Calculated properties

[optB88-vdW] Lu3C2 [P-3m1, trigonal], on the lattice of Sc3C2: density of states within about 0.2 eV of the Fermi level = 0.666 states/eV per atom